We ran r2SCAN+rVV10 on a film of LuIr₂(111) on hexagonal BN(0001) and found that its minimum interfacial distance is 2.24 angstrom and its interface dipole potential is 1.02 eV.

When K3TaO4 (I-42m) is calculated with DFT-HSE06, the calculated direct gap E_g^dir is 5.03 eV, the calculated energy gap including spin-orbit interaction is 4.98 eV and the calculated SOC-corrected minimum direct gap is 5.02 eV.

We ran DFT-r2SCAN on a (100) slab of Y₄Ge₃ (I-43d) (top layer a half layer of Ge, then 2 Y) and found that its outward relaxation of surface Ge atoms relative to the slab center is -0.58 angstrom.

We ran r2SCAN and r2SCAN+rVV10 on AlCuBr₄ (P-42c) (remark: signs depend on the cell's orientation) and found that its linear EO (Pockels) coefficient r63 is -1.51 pm/V and its linear EO (Pockels) coefficient r41 is -1.45 pm/V.

When MgOHF (Pnma) (T = 300 K) is calculated with DFT-r2SCAN, the median group speed of heat-carrying modes in the direction of poorest heat conduction is 2.6 km/s and the median heat-carrier lifetime in the least thermally conductive direction is 7.2 ps.

When Ru₂LaGe₂B (P4/mmm) is calculated with DFT-r2SCAN, the ε_2^inter(3 eV) is 14 and the ε_2^inter(5 eV) is 13.

When Ag7Cu3 (C2/m) is calculated with EAM (force field), the lowest ω_opt(Γ) (< 0 if imaginary) is 45.61 1/cm.

We ran r2SCAN+rVV10 with HSE06 band edges on In₂O₃(100) on Ca₄Sb₂O(001) and found that its valence-band edge of In₂O₃ above that of Ca₄Sb₂O is -2.76 eV and its conduction-band edge of In₂O₃ above that of Ca₄Sb₂O is -1.52 eV.

When CaF2-type CoSi₂ (+2% biaxial strain parallel to (111), zero out-of-plane strain) is calculated with DFT-r2SCAN, the average DOS within approximately ±0.2 eV of the Fermi level is 0.340 states/eV per atom, the mean carrier speed at the Fermi energy is 7.548 10⁵ m/s, the unscreened plasma energy averaged over polarisation directions is 6.376 eV, the basal-plane Drude plasma energy ħω_p is 6.358 eV, the Drude plasma frequency for light polarized along c is 6.411 eV and the orientationally averaged ρλ figure of merit is 9.550 10⁻¹⁶ Ω m². Experiment gives unstrained CoSi2 (Fm-3m) a plasma energy of 5.8 eV (optical).

We ran DFT-r2SCAN on a (110) slab of GdB₆ (Pm-3m) (top layer a half layer of GdB₂, then 2 B) and found that its work function φ is 3.80 eV. Measurements on GdB6 (Pm-3m) find a work function of 2.78 eV (thermionic).

When CuPtHf₂ (P2₁/m) is calculated with DFT-r2SCAN, the shear elastic modulus is 55 GPa and the Young's modulus is 149 GPa.

We ran r2SCAN with the gap of HSE06, with independent particles on AuPd₃La₃PbO₁₀ (Pm) and found that its k_film(193 nm) is 1.34 and its film refractive index at 193 nm is 2.27.

When Ga₃RhYGe (I4mm) is calculated with DFT-r2SCAN, the elastic stiffness C11 is 170 GPa, the elastic stiffness C12 is 42.7 GPa, the elastic stiffness C13 is 67.8 GPa, the elastic stiffness C33 is 173 GPa, the elastic stiffness C44 is 43.3 GPa and the elastic stiffness C66 is 31.1 GPa.

We ran linear response in r2SCAN on Sc₆Sb₅S (C2/m) and found that its λ_e-ph is 0.16.

We ran DFT-r2SCAN on ErSm₂K₃O₆ (C2/m) and found that its effective electron mass at 7° to the [101] direction is 0.68 m_0, its electron effective mass along b is 0.70 m_0 and its effective electron mass at 11° to the [10−1] direction is 0.72 m_0.

We ran M05 on ZnCd₄S₄Se (R3m) and found that its calculated E_gap is 3.17 eV.